Calculated properties

At the DFT-HSE06 level, Ag4Cd4Bi intermetallic (I4/mmm) shows a cell volume of 372.8 Å³, a number of atoms in the cell of 18 and a volume per atom of 20.71 Å³.